| Formula | Space group | Case | measured | Functional | Remark | Result |
|---|---|---|---|---|---|---|
| CsPb₂MnCl₈ | P-1 | - | - | r²SCAN+U+rVV10 | - | electric field gradient Vzz at Cs -2.24 ×10²¹ V/m²; electric field gradient asymmetry η at the cesium nucleus 0.96; magnitude of CQ(Cs) 0.185 MHz; highest nuclear quadrupole resonance frequency of cesium 0.036 MHz; electric field gradient Vzz at Pb -11.8 ×10²¹ V/m²; electric field gradient asymmetry η at the lead nucleus 0.72 |
| NdAl3(BO3)4 | R32 | - | - | DFT-r2SCAN | - | electron Fröhlich parameter αe 6.71; average energy of the polar longitudinal-optic modes 61 meV |
| Sc₈Ti₉InB₃₆(10-11) | R-3m | - | - | DFT-r2SCAN | - | γ_surf 3.06 J/m^2 |
| ScTa2(P2O7)3 | P21/c | - | - | DFT-r2SCAN | - | scandium 3d density of states at the Fermi energy per eV per scandium atom 0.013; tantalum 5d density of states at the Fermi energy per eV per tantalum atom 1.43; phosphorus 3p density of states at the Fermi energy per eV per phosphorus atom 0.027; oxygen 2p density of states at the Fermi energy per eV per oxygen atom 0.034 |
| Rb₂LiScCl₆ | Fm-3m | - | - | r²SCAN+rVV10 | - | E_above_hull 0.0 meV per atom; E_coh per atom 3.96 eV/atom; density 2.89 g/cm3 |
| Au₆GeBi₂ | P-3 | substitutional manganese impurity at the bismuth site (MnBi), 1/6 substitution | - | BLYP | doubtful: it includes the strain energy of another functional's geometry | energy of substitution 0.00 eV |
| KGaTe₂(301) | I4/mcm | - | - | r²SCAN+rVV10 | - | γ_surf 0.37 J/m^2 |
| Zr₃Pd₂Al₇ | R-3m | - | - | DFT-r2SCAN | - | spectral reflectance R(λ) at 450 nm 52 %; spectral reflectance R(λ) at 550 nm 52 %; spectral reflectance R(λ) at 633 nm 53 %; spectral reflectance R(λ) at 650 nm 54 % |
| CaAgP | P4/nmm | - | - | r²SCAN shifted to the HSE06 gap | - | refractive index for 589 nm light polarised normal to the c axis 3.46; index of refraction for c-polarized light (589 nm) 4.14 |
| ScZn₁₁Al | C2/m | - | - | DFT-r2SCAN | - | electric field gradient Vzz at Sc 0.46 ×10²¹ V/m²; electric field gradient asymmetry η at the scandium nucleus 0.01; magnitude of CQ(Sc) 2.46 MHz; highest nuclear quadrupole resonance frequency of scandium 0.526 MHz; electric field gradient Vzz at Al -0.46 ×10²¹ V/m²; electric field gradient asymmetry η at the aluminum nucleus 0.20 |
| monoclinic tungsten(IV) oxide | P2₁/c | - | formation enthalpy = -562.8 kJ/mol, or -1.944 eV/atom | vdW-DF3-opt2 | - | ΔHf -2.12 eV/atom |
| As–Se glass (18 at.% As and 82 at.% Se) | - | - | - | r²SCAN+rVV10 | a learned potential made the glass | density 4.278 g/cm3; Young's modulus of elasticity 12.744 GPa; mean coordination number 2.173; avg. bond length 2.391 Å; formation energy per atom 0.041 eV/atom |
| Y₃Pd₃Ga | C2/m | - | - | DFT-r2SCAN | - | lightness in the CIE L*a*b* color space 77; redness (a*) 2; CIELAB b* 10; C* (CIELAB color) 10 |
| Sc4AsTeSe2 | P2/m | - | - | DFT-r2SCAN | - | ⟨q_Bader⟩(Sc) 1.59 e; ⟨q_Bader⟩(As) -1.90 e; ⟨q_Bader⟩(Te) -1.36 e; ⟨q_Bader⟩(Se) -1.55 e |
| C₁₄H₁₈N₄O₁₂Zn | P-1 | - | - | r²SCAN+rVV10 shifted to the HSE06 gap | - | refractive index at 589 nm at 15° to the c axis 1.48; n(589 nm) at 28° from the b axis 1.82; real part of the refractive index at 589 nm with the electric field 43° off the a axis 1.84 |
| Ruddlesden–Popper Sr₄Cr₃O₁₀ | - | - | - | DFT-r2SCAN | - | density 5.50 g/cm3; signed distance to the hull of all other phases (positive above) 14 meV per atom; E_coh per atom 5.44 eV/atom; total density of states (TDOS) at EF 0.29 per eV per atom |
| Sc₅Mg₂Pd₂Pt | P4/mbm | - | - | DFT-r2SCAN | - | ΔHf -0.66 eV/atom |
| LaCu₂ScO₂Se₂ | P4mm | - | - | r²SCAN + SOC | - | valence-band spin-splitting energy 0.00 meV; SOC-induced conduction-band spin splitting 0.00 meV |
| amorphous Lu0.7Si0.3O1.65 on GaN | - | - | - | DFT-r2SCAN | a learned potential made the glass | insulator density 7.201 g/cm3; electronic dielectric constant of the gate insulator 3.179 |
| Ba₂PtAuN | P4/mmm | - | - | r²SCAN+rVV10 | - | ħω_p (intraband, unscreened) 4.06 eV; minimum principal-axis bare plasma energy ħω_p,min 3.55 eV; lowest plasmon excitation energy 10.36 eV; Q_LSP (−ε′/ε″) at 633 nm 0.64; αs (opaque sample) 52 % |
| Ag₅Sc₂F₁₂ | C2/m | - | - | DFT-r2SCAN | - | pressure derivative of the band gap 1.1 meV/GPa; computed bandgap volume deformation potential αV -0.06 eV; computed direct band gap deformation potential ∂Eg,dir/∂ln V -0.19 eV; volume dependence of the magnetic moment, ∂ln m/∂ln V 0.25; bulk modulus of elasticity 55.3 GPa |
| Fe₂CrBr₈ | Cm | - | - | r²SCAN+U+rVV10 | - | spacing between the uppermost valence band and the next one of like spin 0.09 eV |
| Be5Te3Se2 | I-4m2 | N on Se's site, in the growth that favours it most | - | r²SCAN with HSE06 band edges | - | defect formation energy E^f for a mid-gap Fermi level 1.39 eV |
| orthorhombic elemental iodine | - | - | Debye temperature = 106 K (calorimetric, fitted to heat capacity curve) | vdW-DF-cx | - | speed of sound for longitudinal waves 2.36 km s⁻¹; S-wave velocity VS 1.43 km s⁻¹; TD 124 K |